| Compound | Space group | Method | Calculated band gap minus the self-trapped hole level depth [eV] |
|---|---|---|---|
| Sr3Ga3Ge2SbO14 | P321 | derived from HSE06, and from the study of self-trapping (r2SCAN, with the carrier's self-interaction removed) | 2.81 |